First-principles data

r2SCAN predicts that HfTaN2 (P63/mmc) has a unit cell volume of 90.56 Å³ and a number of atoms in the cell of 8.
r²SCAN+U gives orthorhombic Mo3O5 (Pmmm) a unit cell volume of 95.84 Å³, a number of formula units Z of 1 and a volume per atom of 11.98 Å³.
r2SCAN predicts that monoclinic Mg8PdSi2 (C2/m) has a unit cell volume (22 atoms) of 428.3 Å³.
r2SCAN gives triclinic ZnC4H4SeS3 (P1) a unit cell volume (13 atoms) of 224.7 Å³ and a volume per atom of 17.28 Å³.
MACE-MPA-0 (machine-learned potential) predicts that monoclinic Cd2Mg8S8TeSe (Pm) has a unit cell volume of 505.6 Å³, a number of formula units Z of 1 and a volume per atom of 25.28 Å³.
PBEsol predicts that anti-ThCr2Si2-type Gd2BiO2 has a cell volume V of 202.1 Å³, a number of atoms in the cell of 10 and a volume per atom of 20.21 Å³.
PET-OMat-S (machine-learned potential) predicts that orthorhombic Hg4ZnSe2Te3 (Imm2) has a unit cell volume of 656.7 Å³ and a number of atoms in the cell of 20.
LDA gives hexagonal CaRh3GaGe (P-6m2) a volume of the conventional unit cell of 98.77 Å³ and a number of atoms in the cell of 6.
r2SCAN gives cubic Ti2MoGa (Fm-3m) a unit-cell volume (Z = 4) of 249.1 Å³.
PBE gives monoclinic NiCu2Al (P2/m) a unit cell volume of 48.87 Å³ and a number of atoms in the cell of 4.
r²SCAN+rVV10 predicts that monoclinic RuSbTe4 (Pm) has a unit cell volume of 2044 Å³ and a number of atoms in the cell of 72.
PBEsol gives K2CdSnCl6 (R3) a cell volume (hexagonal axes) of 862.4 Å³ and a number of formula units Z of 3.